Simulation summary

When Lu2Cu2SrPbS6 in Amm2 is calculated with HSE06, the cell volume is 508.6 Å³ and the number of formula units Z is 2.
We ran PET-MAD-S 1.6+D3(BJ) (machine-learned potential) on In2Ga2Se5Te in Cm, No. 8 and found that its cell volume is 533.5 Å³ and its number of formula units Z is 2.
When Ni2AuSn2 in P3m1, No. 156 is calculated with r2SCAN+rVV10, the cell volume is 83.39 Å³ and the number of atoms in the cell is 5.
We ran BLYP on PtPdNi2SiGe3 in Pm, No. 6 and found that its cell volume (Z = 1) is 128.6 Å³.
When GeMnFe3O7 in P6_3, No. 173 is calculated with PBE+U, the cell volume is 278.4 Å³ and the number of atoms in the cell is 24.
When MgLi2SiS4 in I-42m is calculated with PET-OMat-S (machine-learned potential), the cell volume is 325.0 Å³ and the number of formula units Z is 2.
We ran r2SCAN on AgNi2Ga in P4/mmm and found that its cell volume is 51.21 Å³, its number of atoms in the cell is 4 and its volume per atom is 12.80 Å³.
When YInGa2N4 in P2/m is calculated with PBEsol, the cell volume is 91.25 Å³ and the number of formula units Z is 1.